compound  space group  functional  abs(CQ) for Cl [MHz]  frequency of the uppermost Cl NQR line [MHz]
Tl4PoCl2  I-42d  r²SCAN+rVV10  2.02  1.14